* InAl2NAs2 [I-4m2]: PET-OMAD-S (machine-learned potential) second-order elastic constant C44 41.10 GPa, ν_VRH 0.325, hardness (Vickers, empirical estimate) 5.210 GPa, polycrystalline longitudinal elastic wave velocity vl 5.254 km/s, transverse wave speed cT in a polycrystalline solid 2.676 km/s, Debye temperature derived from elastic moduli 334.0 K
* LaZn [Pm-3m]: PBEsol bulk modulus B0 53 GPa
* rubidium tetrafluoridobromate(III) (RbBrF4) [I4/mcm]: G0W0 with spin-orbit coupling calculated VBM–CBM gap 7.66 eV
* hcp Sr [P63/mmc]: PBE electronic DOS in a window of about ±0.2 eV centered on the Fermi energy 1.375 states/eV per atom, average electron speed at the Fermi level 2.501 10⁵ m/s
* ordered CsSr0.5Ca0.5Br3 [C2/m]: optB86b-vdW formation energy per atom -2.07 eV per atom
* GeBiSbSe4 [R3m], keeping the SnBiSbSe4 lattice: LDA calculated VBM–CBM gap 0.29 eV
* Na4LuO2F3 [R-3m]: r2SCAN volume per atom 12.6 Å3/atom
* Mo3CrCo2B4 [C2]: r2SCAN bulk modulus B0 286 GPa
* Cs2UZrO6 [Fm-3m]: LDA magnetic moment per atom 0.00 μB per atom
* Cs2CdI2Br2 [Ama2]: r²SCAN with spin-orbit coupling VB-edge spin splitting Δv from r2SCAN 0.000 meV, αR (VBM, r2SCAN) 0.02 eV Å, spin splitting at the bottom of the conduction band with the r2SCAN meta-GGA 1 meV, r²SCAN conduction-band-edge Rashba constant 0.07 eV Å, uniaxial spin fraction at the CB edge (r2SCAN) 51 %
* platinous sulfide (PtS) [P42/mmc], at 10 GPa: PBEsol second-order elastic constant C33 409.3 GPa, second-order elastic constant C44 20.06 GPa, ν_VRH 0.436, polycrystalline longitudinal elastic wave velocity vl 4.544 km/s, transverse wave speed cT in a polycrystalline solid 1.528 km/s, Debye temperature derived from elastic moduli 200.8 K
* MnPtZn [P63/mmc]: r2SCAN calculated density 11.83 g/cm³, E_hull (compound itself excluded from the hull) 51 meV/atom, E_coh 3.99 eV per atom, density of states at the Fermi level 0.42 per eV per atom
* GeSSe, sheet: rSCAN calculated VBM–CBM gap 0.24 eV
* rocksalt indium(II) telluride: r2SCAN (remark: without LO-TO splitting) highest-frequency Γ mode without LO–TO splitting 82 1/cm
* CuTeCl [Pm]: r²SCAN+rVV10 calculated density 5.16 g/cm³, E_coh 3.05 eV per atom
* zincblende gallium(III) antimonide [F-43m], -3% strain applied along the [001] axis: PBEsol volume per atom 28.2 Å3/atom